- DyRh2Ge2 (space group I4/mmm), (001) surface, ending in half a plane of Dy over Ge: DFT (r2SCAN) outer atoms move out from slab middle (Dy) -0.59 Å
- Ba3Pd8In (space group R3m): DFT (r2SCAN) states at the Fermi level per eV per atom of its element (Ba 5d) 0.12, states at the Fermi level per eV per atom of its element (Pd 4d) 0.48, states at the Fermi level per eV per atom of its element (In 5s) 0.057, states at the Fermi level per eV per atom of its element (In 5p) 0.083
- monoclinic MnCrF₅ (space group C2/c, monoclinic), at T = 300 K: r2SCAN+U frequency below which heat is carried in 100 nm grains (50%) 109 cm-1, frequency below which heat is carried in 100 nm grains (90%) 422 cm-1
- rhombohedral LaAgPdIn (space group R3m, rhombohedral): DFT (r2SCAN) (remark: doubtful) resistivity at 300 K 86.2 μΩ cm
- B-type Sc2O3 (space group C2/m), interstitial Li, in the growth that favours it most: r2SCAN with HSE06 band edges (remark: further charges may be stable) formation energy with Fermi level in mid gap -0.43 eV
- amorphous lanthanum silicon tantalum oxynitride (Si/(La+Si+Ta) = 0.39, Ta/(La+Si+Ta) = 0.15, N/(N+O) = 0.39): DFT (r2SCAN) (remark: a learned potential made the glass) formation energy -2.518 eV/atom
- Nb3Mn8In (space group Cm): DFT (r2SCAN) electrons per atom (filled shells, In 5p) 2.8, band centre from the Fermi level (filled shells, In 5p) -3.29 eV
- tetragonal Cd₂SeS (space group P-4m2, tetragonal), Sᵢ defect: r2SCAN+rVV10 with HSE06 band edges transition level above valence band (+1/0) 0.48 eV, transition level below conduction band (+1/0) 1.28 eV
- trigonal NiTi₃S₆ (space group P-31c, trigonal): DFT (r2SCAN) log moment slope with log volume 4.09, hydrostatic bulk modulus 68.0 GPa
- orthorhombic Si₂N₂O, interstitial Cl (Clᵢ) diffusion, -1 charge state: hybrid DFT (HSE06) (remark: this method missed its lab check) migration barrier (along [0 0 1]) 0.58 eV
- orthorhombic Ba₃Sr₂Ca₃ (space group Immm, orthorhombic): DFT (r2SCAN) volume 55.1 Å³ per atom
- orthorhombic SrCaMgP₂ (space group Cmc2₁, orthorhombic): r2SCAN+rVV10 and r2SCAN largest longitudinal e 0.79 C/m², largest longitudinal d 23.0 pC/N, largest shear d 29.8 pC/N, size of hydrostatic d 9.0 pC/N, largest longitudinal g 139 mV m/N, largest thickness coupling k2 7.4 %
- La4Ga2O (space group I4/mmm): MACE-MPA-0 (machine-learned potential) lowest optical phonon at the zone centre (negative if imaginary) 34.01 cm⁻¹
- trigonal Fe₃CoPdMn (space group P3m1, trigonal): DFT (PBEsol) net moment 2.07 μB per atom
- tetragonal NbAu₄ (space group I4/mmm, tetragonal), (101) surface, 8.6 Å slab: hybrid DFT (HSE06) work function 4.76 eV
- KNbO3 (space group Pm-3m), +3% uniaxial strain along [001], other dimensions held: DD-PBE0 calculated smallest direct gap 3.285 eV, median energy of the optical transitions 6.187 eV
- CdTe, Na_{Cd}-Ga_{Cd}: DFT (r2SCAN) binding energy (positive if they attract) (Ga_Cd(+1) + Na_Cd(-1) → Ga_Cd–Na_Cd(0)) 0.33 eV
- trigonal Sr₃Cu₂RhO₉ (space group P-3m1, trigonal): DFT (r2SCAN) energy above hull 48 meV/atom, cohesive energy 4.62 eV/atom, density 6.03 g/cm³
- monoclinic CH₁₀Cl₃MnNO₂ (space group P2₁/c, monoclinic): r2SCAN+U+rVV10 largest spin moment within a sphere 4.28 μB, best other order less best altermagnet -0.1 meV per magnetic atom
- rhombohedral YCu₃S₃ (space group R-3, rhombohedral): DFT (r2SCAN) field gradient Vzz (Y) 0.134 ×10²¹ V/m², field gradient's asymmetry (Y) 0.00, field gradient Vzz (Cu) 1.39 ×10²¹ V/m², field gradient's asymmetry (Cu) 0.32, quadrupole coupling size (Cu) 7.38 MHz, highest NQR line (Cu) 3.75 MHz
- triclinic C₂S₇Cl₆ (space group P-1, triclinic): r2SCAN+rVV10 energy of formation -0.12 eV per atom
- tetragonal In₂Ga₂PSb₃ (space group P-4m2, tetragonal), lattice parameters set to In₂Al₂PSb₃ values: DFT (r2SCAN) bulk modulus 51 GPa
- monoclinic InGa₂Al₃As₄Sb₂ (space group Cm, monoclinic), ε = +3% along [100], all other strain components zero: DFT (r2SCAN) lowest optical phonon at the zone centre (negative if imaginary) 48.49 cm⁻¹
- SrCa2P2 (space group P-3m1), Sr vacancy, in the growth that favours it most: r2SCAN+rVV10 with HSE06 band edges (remark: further charges may be stable) formation energy with Fermi level at valence band top (charge -1) 3.85 eV, formation energy with Fermi level at valence band top (charge -2) 4.44 eV